DFT results

CuMnO2 (C2/m) by PBE+U -> rigidity modulus μ of the isotropic aggregate 40.3 GPa, isotropic Young's modulus 107 GPa, Poisson's ratio (polycrystalline average) 0.327, elastic stiffness coefficient c11 104 GPa, elastic stiffness coefficient c12 44.8 GPa, elastic stiffness coefficient c13 71.1 GPa
trigonal Cs2RbH3 (P-3m1) by DFT (PBEsol) -> crystallographic density D_x 3.98 g cm⁻³, E_compound − E_competing phases 32 meV per atom
Ba4AsTe3 (Pm-3m) by DFT (PBEsol) -> lowest zone-center optical phonon frequency (negative if imaginary) 34.22 cm⁻¹
monoclinic ZnMnGe2O6 (P2_1/c) by r2SCAN+U -> zinc 3d occupation number per atom 9.9, barycentre of the filled part of the Zn 3d band referenced to the valence band edge E_v -5.42 eV, manganese 3d occupation number per atom 5.2, barycentre of the filled part of the Mn 3d band referenced to the valence band edge E_v -2.09 eV, germanium 4s occupation number per atom 0.5, barycentre of the filled part of the Ge 4s band referenced to the valence band edge E_v -8.74 eV
triclinic TeSe (P1) by r2SCAN + SOC (remark: The undoped crystal's own electrons and holes change the coefficient by 10 μV/K or more up to 10¹⁸ per cm³ at 600 K and up to 10¹⁹ at 900 K, and the second set's often at heavier doping and lower temperature too. Those values hang on the gap, and on giving electrons and holes the same relaxation time. r2SCAN usually makes a gap too narrow. HSE06 gives these bands a gap of 0.86 eV) -> thermoelectric power of the undoped crystal at room temperature with density-of-states scattering -705 μV/K, thermoelectric power of the undoped crystal at 600 K with density-of-states scattering -357 μV/K, thermoelectric power of the undoped crystal at 900 K with density-of-states scattering -199 μV/K
(-111)-oriented triclinic C12H12BN8Tl surface (P-1), outermost layer N (out of C2N2H), subsurface H (out of C2H), CH (out of CH2), C, H, H (out of CH2), 2 H, 2 C (out of C2H), C2NH (out of C2N2H) and N by r2SCAN+rVV10 -> occupied surface-state level above the bulk VBM 0.47 eV, energy of the lowest unoccupied surface state below the CBM 0.32 eV, scalar surface stress ½ Tr f (positive if tensile) 0.1 N/m
Cu2CoSiO5 (C2/m) by r2SCAN+U -> crystallographic density D_x 4.59 g cm⁻³, E_compound − E_competing phases 36 meV per atom
Sn2Pb2SSeTe2 (R3m), 2 + 2 superlattice by r2SCAN meta-GGA -> formation energy from the elements -0.45 eV atom⁻¹